formula	space group	case	functional	remark	formation energy with Fermi level in mid gap [eV]
ZnGa2GeN4	No. 121	germanium vacancy (V_Ge), in equilibrium with the competing phases the host would decompose into	r²SCAN with HSE06 band edges	further charges may be stable	7.42
magnesium selenite	No. 62	magnesium vacancy (V_Mg), at the allowed chemical potentials that minimize its formation energy	r²SCAN with HSE06 band edges	-	0.13
Ba5Pt2O9	No. 150	nitrogen-on-oxygen substitution (N_O), Wyckoff position 3f (0.15, 0, 0.5), growth conditions most favorable for the defect	r²SCAN with HSE06 band edges	-	3.06
Sr5CaAl2O8F2	Fmm2	Ca vacancy, in the growth that favours it most	r²SCAN with HSE06 band edges	-	-1.15
Al2TeSe2	I41md	Te on Al's site, in the growth that favours it most	r²SCAN+rVV10 with HSE06 band edges	further charges may be stable	1.59
MgSn2O3	No. 62	tin vacancy (V_Sn), 4c site (0.36, 0.25, 0.83), most favorable growth conditions for this defect	r²SCAN with HSE06 band edges	-	0.80
chalcopyrite AgAlS2	I-42d	Sm on Ag's site, in the growth that favours it most	r²SCAN with HSE06 band edges	-	2.21
luzonite Cu3AsS4	-	arsenic vacancy (V_As), at the allowed chemical potentials that minimize its formation energy	r²SCAN with HSE06 band edges	further charges may be stable	1.49
dithorium oxide phosphate	No. 64	lithium in an interstitial position (Li_i), at the allowed chemical potentials that minimize its formation energy	r²SCAN with HSE06 band edges	further charges may be stable	0.89
trimagnesium diphosphide	No. 206	nitrogen-on-phosphorus substitution (N_P), Wyckoff position 8a at (0, 0, 0), chemical potentials most favourable to the defect	r²SCAN with HSE06 band edges	-	1.20
Na2Cu4S3	C2/m	Cu vacancy, site 4i at 0.48 0 0.62, in the growth that favours it most	r²SCAN with HSE06 band edges	-	-0.30
Tl3VSe4	No. 217	lead-on-thallium substitution (Pb_Tl), at the allowed chemical potentials that minimize its formation energy	r²SCAN+rVV10 with HSE06 band edges	-	0.49
PtSi3P2	P1	S on P's site, site 1a at 0.64 0.98 0.76, in the growth that favours it most	r²SCAN with HSE06 band edges	-	0.64
LaBi3Se6	No. 11	praseodymium-on-lanthanum substitution (Pr_La), at the allowed chemical potentials that minimize its formation energy	r²SCAN+rVV10 with HSE06 band edges	-	0.03
La3AgO6	No. 10	oxygen self-interstitial (O_i), in equilibrium with the competing phases the host would decompose into	r²SCAN with HSE06 band edges	-	1.74
YZnAsO	No. 129	zirconium-on-yttrium substitution (Zr_Y), at the allowed chemical potentials that minimize its formation energy	r²SCAN with HSE06 band edges	further charges may be stable	0.91
Ba3Sn2P4	No. 14	phosphorus vacancy (V_P), Wyckoff position 4e (0.07, 0.68, 0.2), at the chemical potential limit most favorable to the defect	r²SCAN+rVV10 with HSE06 band edges	further charges may be stable	0.62
calcium monophosphide	No. 189	hydrogen in an interstitial position (H_i), at the allowed chemical potentials that minimize its formation energy	r²SCAN with HSE06 band edges	further charges may be stable	0.73
orthorhombic silver gallium disulfide	-	sulfur self-interstitial (S_i), at the allowed chemical potentials that minimize its formation energy	r²SCAN with HSE06 band edges	-	1.51
caesium hexachlorogermanate	No. 225	cesium self-interstitial (Cs_i), at the allowed chemical potentials that minimize its formation energy	r²SCAN+rVV10 with HSE06 band edges	further charges may be stable	0.99
ZrSiO4	I41/amd	F on O's site, in the growth that favours it most	r²SCAN with HSE06 band edges	-	-0.08
CuGaSeS	I212121	N on Se's site, in the growth that favours it most	r²SCAN with HSE06 band edges	-	1.80
BaGaF5	P212121	S on F's site, site 4a at 0.02 0.86 0.0, in the growth that favours it most	r²SCAN with HSE06 band edges	further charges may be stable	2.43
La3Mo4O16F	P-1	La vacancy, site 2i at 0.11 0.16 0.24, in the growth that favours it most	r²SCAN with HSE06 band edges	-	3.45
Na2CaZrSi2O7F2	P21/c	La on Ca's site, in the growth that favours it most	r²SCAN with HSE06 band edges	further charges may be stable	-0.93
half-Heusler DyPtSb	-	oxygen-on-antimony substitution (O_Sb), at the allowed chemical potentials that minimize its formation energy	r²SCAN with HSE06 band edges	-	4.05
ordered Hg0.5Cd0.5Te0.5Se0.5	No. 160	selenium vacancy (V_Se), at the allowed chemical potentials that minimize its formation energy	r²SCAN+rVV10 with HSE06 band edges	further charges may be stable	1.14
Sc3InS6	No. 146	magnesium-on-scandium substitution (Mg_Sc), Wyckoff position 3a at (0, 0, 0), chemical potentials most favourable to the defect	r²SCAN with HSE06 band edges	further charges may be stable	0.24
SrSiO3	Pm-3m	Eu on Sr's site, in the growth that favours it most	r²SCAN with HSE06 band edges	-	-0.71
CuInSiS4	No. 82	hydrogen in an interstitial position (H_i), at the allowed chemical potentials that minimize its formation energy	r²SCAN with HSE06 band edges	-	1.49
Ca2(Se2O5)(SeO3)	No. 2	oxygen self-interstitial (O_i), at the allowed chemical potentials that minimize its formation energy	r²SCAN with HSE06 band edges	further charges may be stable	1.12
ordered Mg0.8Hg0.2S	No. 160	lithium-on-magnesium substitution (Li_Mg), Wyckoff position 3a at (0, 0, 0), chemical potentials most favourable to the defect	r²SCAN with HSE06 band edges	-	0.10